Within DFT (r2SCAN), CuRhRuSi in F-43m, cubic is found to have a bare intraband plasma frequency ħω_p of 5.72 eV, an energy of the lowest plasmon mode of 20.26 eV, a −ε′/ε″ (633 nm) of 0.10, a solar absorptance αs (opaque) of 39 %, a daylight transmittance of a 10 nm film of 29 % and a mean ε2 over 800–2500 nm (interband only, no Drude term) of 31.
Pt2AcLiGe2 in P-3m1, trigonal was studied in DFT (r2SCAN), where its bare intraband plasma frequency ħω_p equals 5.21 eV, its lowest principal unscreened plasma frequency equals 2.39 eV, its energy of the lowest plasmon mode equals 13.65 eV, its −ε′/ε″ (633 nm) equals 0.21, its solar absorptance αs (opaque) equals 42 % and its daylight transmittance of a 10 nm film equals 36 %.
TaVMn4 in F-43m was studied in DFT (r2SCAN), where its bare intraband plasma frequency ħω_p equals 1.77 eV, its energy of the lowest plasmon mode equals 9.85 eV, its solar absorptance αs (opaque) equals 38 %, its daylight transmittance of a 10 nm film equals 15 % and its mean ε2 over 800–2500 nm (interband only, no Drude term) equals 58.
Rh2Sc3 in P4/mmm, tetragonal was studied in DFT (r2SCAN), where its bare intraband plasma frequency ħω_p equals 3.36 eV, its lowest principal unscreened plasma frequency equals 2.53 eV, its energy of the lowest plasmon mode equals 11.57 eV, its −ε′/ε″ (633 nm) equals 0.30, its solar absorptance αs (opaque) equals 43 % and its daylight transmittance of a 10 nm film equals 41 %.
Within DFT (r2SCAN), Ag5Pt5Sr2 in Pmmm, orthorhombic is found to have a bare intraband plasma frequency ħω_p of 4.30 eV, a lowest principal unscreened plasma frequency of 3.90 eV, a −ε′/ε″ (633 nm) of 0.15, a solar absorptance αs (opaque) of 42 %, a daylight transmittance of a 10 nm film of 24 % and a spectral width of the hyperbolic regime of 0.00 eV.
HfLaN2 in R-3m, rhombohedral was studied in DFT (r2SCAN), where its bare intraband plasma frequency ħω_p equals 5.29 eV, its lowest principal unscreened plasma frequency equals 4.57 eV, its energy of the lowest plasmon mode equals 2.10 eV, its onset of interband transitions equals 0.52 eV, its above-plasmon transparency window width equals 0.00 eV and its −ε′/ε″ (633 nm) equals 0.76.
Within DFT (r2SCAN), AlBi3Ag3S8 in R-3m, rhombohedral is found to have a bare intraband plasma frequency ħω_p of 2.56 eV, a lowest principal unscreened plasma frequency of 2.23 eV, an energy of the lowest plasmon mode of 17.17 eV, a solar absorptance αs (opaque) of 63 %, a daylight transmittance of a 10 nm film of 34 % and a spectral width of the hyperbolic regime of 0.00 eV.
AlHfSc2N in P4/mmm, tetragonal was studied in DFT (r2SCAN), where its bare intraband plasma frequency ħω_p equals 3.99 eV, its lowest principal unscreened plasma frequency equals 3.92 eV, its solar absorptance αs (opaque) equals 51 %, its daylight transmittance of a 10 nm film equals 16 % and its spectral width of the hyperbolic regime equals 0.00 eV.
ScNi3B2 in Imma was studied in DFT (r2SCAN), where its bare intraband plasma frequency ħω_p equals 3.51 eV, its lowest principal unscreened plasma frequency equals 2.87 eV, its energy of the lowest plasmon mode equals 18.33 eV, its −ε′/ε″ (633 nm) equals 0.21, its solar absorptance αs (opaque) equals 46 % and its daylight transmittance of a 10 nm film equals 32 %.
Ra4PoI5 in Immm, orthorhombic was studied in r2SCAN+rVV10, where its bare intraband plasma frequency ħω_p equals 1.75 eV, its lowest principal unscreened plasma frequency equals 0.71 eV, its energy of the lowest plasmon mode equals 0.99 eV, its onset of interband transitions equals 0.94 eV, its above-plasmon transparency window width equals 0.00 eV and its solar absorptance αs (opaque) equals 83 %.
Within DFT (r2SCAN), AlCr2C in R-3m, rhombohedral is found to have a bare intraband plasma frequency ħω_p of 1.57 eV, a lowest principal unscreened plasma frequency of 1.02 eV, an energy of the lowest plasmon mode of 13.92 eV, a −ε′/ε″ (633 nm) of 0.18, a solar absorptance αs (opaque) of 46 % and a daylight transmittance of a 10 nm film of 26 %.
Within DFT (r2SCAN), IrCo2MgC in P4/mmm, tetragonal is found to have a bare intraband plasma frequency ħω_p of 3.15 eV, an energy of the lowest plasmon mode of 16.63 eV, a −ε′/ε″ (633 nm) of 0.07, a solar absorptance αs (opaque) of 46 %, a daylight transmittance of a 10 nm film of 24 % and a spectral width of the hyperbolic regime of 0.00 eV.